Calculated properties

| compound | space group | system | method | result |
|---|---|---|---|---|
| Ag2MgF8 | P21/c | at 300 K | r²SCAN | lattice thermal conductivity κL in the a direction 2.7 W m-1 K-1; b-axis lattice thermal conductivity 1.1 W m-1 K-1; κL along c 2.2 W m-1 K-1 |
| In4As3P | P-43m | at 300 K | r²SCAN+rVV10 | phonon thermal conductivity (κph) 29 W m-1 K-1; monoisotopic lattice thermal conductivity 29 W m-1 K-1; lattice thermal conductivity κL for 100 nm grains 7.0 W m-1 K-1; lattice thermal diffusivity αL 21 mm²/s; heat capacity at constant volume (Cv) 1.42 MJ/(m³ K); heat-capacity-weighted anharmonic phonon linewidth as a percentage of frequency 0.91 |
| CuF3 | P6322 | at 300 K | r²SCAN | phonon thermal conductivity (κph) 16 W m-1 K-1; monoisotopic lattice thermal conductivity 16 W m-1 K-1; lattice thermal conductivity κL for 100 nm grains 10 W m-1 K-1; lattice thermal diffusivity αL 4.9 mm²/s; heat capacity at constant volume (Cv) 3.23 MJ/(m³ K); heat-capacity-weighted anharmonic phonon linewidth as a percentage of frequency 1.0 |
| Ca2ScVO6 | P21/c | at 300 K | r²SCAN | phonon thermal conductivity (κph) 3.2 W m-1 K-1; monoisotopic lattice thermal conductivity 3.2 W m-1 K-1; lattice thermal conductivity κL for 100 nm grains 3.0 W m-1 K-1; lattice thermal diffusivity αL 1.1 mm²/s; heat capacity at constant volume (Cv) 2.86 MJ/(m³ K); heat-capacity-weighted anharmonic phonon linewidth as a percentage of frequency 4.8 |
| SrSO3 | P21/m | at 300 K | r²SCAN | phonon thermal conductivity (κph) 2.6 W m-1 K-1; monoisotopic lattice thermal conductivity 2.6 W m-1 K-1; lattice thermal conductivity κL for 100 nm grains 2.2 W m-1 K-1; lattice thermal diffusivity αL 1.2 mm²/s; heat capacity at constant volume (Cv) 2.14 MJ/(m³ K); heat-capacity-weighted anharmonic phonon linewidth as a percentage of frequency 2.5 |
| SbO(AsO4) | P212121 | at 600 K | r²SCAN | lattice thermal conductivity κL in the a direction 4.3 W m-1 K-1; b-axis lattice thermal conductivity 1.9 W m-1 K-1; κL along c 2.4 W m-1 K-1 |
| X1-Ho2SiO5 | - | at 300 K | r²SCAN | lattice thermal conductivity κL in the a direction 2.2 W m-1 K-1; b-axis lattice thermal conductivity 2.8 W m-1 K-1; κL along c 3.0 W m-1 K-1 |
| Co5RhO8 | R-3m | at 600 K | r²SCAN+U | lattice thermal conductivity κL in the a direction 23 W m-1 K-1; b-axis lattice thermal conductivity 23 W m-1 K-1; κL along c 27 W m-1 K-1 |
| CoMnV4O12 | P1 | at 300 K | r²SCAN+U | phonon thermal conductivity (κph) 2.4 W m-1 K-1; monoisotopic lattice thermal conductivity 2.4 W m-1 K-1; lattice thermal conductivity κL for 100 nm grains 2.1 W m-1 K-1; lattice thermal diffusivity αL 1.1 mm²/s; heat capacity at constant volume (Cv) 2.23 MJ/(m³ K); heat-capacity-weighted anharmonic phonon linewidth as a percentage of frequency 3.5 |
| AlCrSbO6 | P42nm | at 300 K | r²SCAN+U | lattice thermal conductivity κL in the a direction 18 W m-1 K-1; b-axis lattice thermal conductivity 18 W m-1 K-1; κL along c 18 W m-1 K-1 |
| CaMn2Bi2 | P21/m | at 300 K | r²SCAN | phonon thermal conductivity (κph) 1.1 W m-1 K-1; monoisotopic lattice thermal conductivity 1.1 W m-1 K-1; lattice thermal conductivity κL for 100 nm grains 0.91 W m-1 K-1; lattice thermal diffusivity αL 0.75 mm²/s; heat capacity at constant volume (Cv) 1.52 MJ/(m³ K); heat-capacity-weighted anharmonic phonon linewidth as a percentage of frequency 2.9 |
| Rb2Nb6VCl18 | R-3 | at 600 K | r²SCAN+U | lattice thermal conductivity κL in the a direction 0.64 W m-1 K-1; b-axis lattice thermal conductivity 0.64 W m-1 K-1; κL along c 0.72 W m-1 K-1 |